Calculated properties

Compound  Symmetry  Theory  CIELAB lightness L*  CIELAB a*  b* (CIELAB color)  C*
WP  #187  DFT (r2SCAN)  72  3  3  4